DFT-r2SCAN run on ThSnN (No. 129) finished: specific surface energy of the easiest face in its most favourable termination = 0.85 J m-2, Φ (lowest-energy face, lowest-energy termination) = 4.65 eV